Compound & Symmetry & Method & Result \\
\hline
Co1 Cu1 P2 Sr2 & P$\bar{6}$m2 & DFT-PBEsol & unit cell volume (Z = 1) 117.3 Å³; volume per atom 19.55 Å³ \\
V2WO7 & P21/c & r2SCAN+U+rVV10 & unit-cell volume (40 atoms) 420.0 Å³; volume per atom 10.50 Å³ \\
Br6 Lu1 Rb3 & R$\bar{3}$ & DFT-PBEsol & conventional cell volume (hexagonal axes, 30 atoms) 1176 Å³ \\
xenon & Fmmm & rVV10 & unit cell volume 477.1 Å³; number of atoms in the cell 8 \\
Y2BiI2 & P-3m1 & r2SCAN+rVV10 & conventional cell volume 176.2 Å³; number of atoms in the cell 5 \\
BiSe2 & C2/m & HSE06+D3 & unit cell volume (24 atoms) 669.4 Å³ \\
Rb3 Sr1 & Pm$\bar{3}$m & DFT-PBEsol & conventional cell volume (4 atoms) 301.1 Å³ \\
Al2 Br4 Cl2 F4 H14 Mg2 O14 Zn5 & P$\bar{1}$ & r2SCAN+rVV10 & unit cell volume (47 atoms) 580.9 Å³ \\
Al1 C1 In1 Zr2 & P4/mmm & DFT (LDA) & unit cell volume (Z = 1) 82.64 Å³ \\
Mn1 Nb1 Pt2 & P4/mmm & DFT-r2SCAN & unit cell volume (Z = 1) 60.88 Å³; volume per atom 15.22 Å³ \\
V4NbGe4 & I4/m & PET-OMat-S (machine-learned potential) & volume of the conventional unit cell (18 atoms) 281.3 Å³ \\
TiCu3 & Pmmn & MACE-MPA-0 (machine-learned potential) & unit cell volume (8 atoms) 105.0 Å³ \\
Na4 Ni1 O8 P2 & P2$_1$/c & r2SCAN+U & cell volume V 780.0 Å³; number of atoms in the cell 60 \\
ordered W$_{0.5}$Mo$_{0.5}$Ge$_{0.25}$Si$_{1.75}$ & P4mm & DFT (LDA) & volume of the conventional unit cell (12 atoms) 160.6 Å³ \\
YBa2Cu3O7 & Pmmm & DFT-PBEsol & unit-cell volume 169.9 Å³; number of formula units Z 1; volume per atom 13.07 Å³ \\
B2 Cs1 Nb1 O6 & Pmn2$_1$ & r2SCAN+rVV10 & volume of the conventional unit cell (20 atoms) 289.8 Å³ \\